DFT results

r2SCAN meta-GGA gives La2Ni2Zn15 in #166 a width of hyperbolic range of 0.00 eV and a mean interband ε2 from 800 to 2500 nm of 55.
r²SCAN with HSE06 band edges predicts that the point defect Mg_i in Mg3WN4 in #31 has a transition level above valence band (+2/+1) of 3.55 eV and a transition level below conduction band (+2/+1) of 1.27 eV.
r2SCAN meta-GGA predicts that BaPd4Au8 in I4/mmm has a reflectance (450 nm) of 46 %, a reflectance (550 nm) of 50 %, a reflectance (633 nm) of 54 % and a reflectance (650 nm) of 55 %.
r2SCAN meta-GGA predicts that Hf8Fe2Pt in #12 has a mean Bader charge (Hf) of 0.85 e, a mean Bader charge (Fe) of -2.14 e and a mean Bader charge (Pt) of -2.56 e.
HSE06 hybrid DFT gives TaPt in #63 (ε_biax = +3% in the (010) plane, all other strains zero) a lowest optical phonon at the zone centre (negative if imaginary) of 79.22 cm⁻¹.
r²SCAN + SOC predicts that CH6BeBr3P in #7 has a valence spin splitting of 19 meV, a valence spin splitting coefficient α of 0.09 eV Å and a conduction spin splitting of 0.00 meV.
r²SCAN+rVV10 gives AgCd3Cl8 in C2/m a volume of 24.3 Å³ per atom.
SevenNet-0+D3(BJ) (machine-learned potential) predicts that C4Se6 in P21/c (at 1 GPa) has a volume of 19.3 Å³ per atom.